Calculations on rhombohedral Y<sub>4</sub>N<sub>3</sub>(01-111) surface (space group R-3m) (Y termination above N) with r²SCAN+rVV10 yield a surface energy of 1.4 J/m2. With r2SCAN, we obtain for cubic YGaF<sub>6</sub> (space group Fm-3m) a G of 40.4 GPa, a Young's modulus of elasticity of 106 GPa, a Poisson ratio of 0.32, a crystallographic density D<sub>x</sub> of 3.39 g/cm^3, a bulk modulus −V(∂P/∂V) of 97.7 GPa and an A^U of 5.4. Calculations on a native Ta interstitial in M-YTaO<sub>4</sub> (space group C2/c) with r²SCAN with HSE06 band edges (remark: further charges may be stable) yield an E<sub>ZPL</sub> (hole capture, initial charge +3) of 2.96 eV, a Franck–Condon relaxation energy on hole trapping by the +3 charge state of 0.89 eV, an average phonon energy ⟨ħω⟩ for hole trapping at a defect of charge +3 of 55 meV, a lower-bound Huang-Rhys factor for capture of a hole by the defect with charge +3 of 16.1 and a vertical emission energy for radiative hole capture by the +3 state of 2.07 eV. With r²SCAN and HSE06, we obtain for double perovskite Gd<sub>2</sub>ZnTiO<sub>6</sub> a highest polar LO phonon frequency of 691 cm^-1. With r²SCAN+U, we obtain for ZnCoTe3O8 (space group C2) a net magnetization of 0.0 μB/atom. Calculations on a B vacancy in rhombohedral CaSi(BO<sub>3</sub>)<sub>2</sub> (space group R-3) (defect formation energy minimized over growth conditions) with r²SCAN with HSE06 band edges yield a defect formation energy ΔH<sub>D</sub>,q (q = +3, E<sub>F</sub> = E<sub>V</sub>) of 0.24 eV, a defect formation energy ΔH<sub>D</sub>,q (q = +2, E<sub>F</sub> = E<sub>V</sub>) of 0.35 eV, a defect formation energy ΔH<sub>D</sub>,q (q = +1, E<sub>F</sub> = E<sub>V</sub>) of 1.65 eV, a defect formation energy ΔH<sub>D</sub>,q (q = 0, E<sub>F</sub> = E<sub>V</sub>) of 4.89 eV, a defect formation energy ΔH<sub>D</sub>,q (q = -1, E<sub>F</sub> = E<sub>V</sub>) of 7.63 eV and a defect formation energy ΔH<sub>D</sub>,q (q = -2, E<sub>F</sub> = E<sub>V</sub>) of 11.37 eV. With the study of doping limits (r²SCAN, against HSE06's band edges), we obtain for orthorhombic Bi<sub>2</sub>WO<sub>6</sub> (space group Aea2) a p-type Fermi level limit above E<sub>v</sub> of 1.32 eV. With r2SCAN, we obtain for cubic YAg<sub>3</sub> (space group Pm-3n) a real dielectric function ε<sub>1</sub>(633 nm) of -5.7 and an absorptive part ε<sub>2</sub> of the complex permittivity for 633 nm light of 31. Calculations on holes in CaB2C2 (space group I4/mcm) with HSE06 + SOC yield a largest ratio of power factor to scattering time at 300 K of 21 ×10¹⁰ W/(m K² s), a largest ratio of power factor to scattering time at 600 K of 75 ×10¹⁰ W/(m K² s) and a largest ratio of power factor to scattering time at 900 K of 130 ×10¹⁰ W/(m K² s). Calculations on Al2SbP (space group I-42d) with r2SCAN yield a n<sub>o</sub> of 3.009 and a refractive index for light polarized along the c axis of 3.006. With r²SCAN-L, we obtain for neutral N in an interstitial position in hexagonal Ti<sub>5</sub>In<sub>3</sub> (space group P6<sub>3</sub>/mcm) (32-atom simulation cell, In-rich chemical potentials) (remark: doubtful: it includes the strain energy of another functional's geometry) an energy of formation of -4.2 eV. With r2SCAN, we obtain for tetragonal ScPd<sub>14</sub>Te (space group P4/mmm) a real dielectric function ε<sub>1</sub>(633 nm) of -8.6 and an absorptive part ε<sub>2</sub> of the complex permittivity for 633 nm light of 20.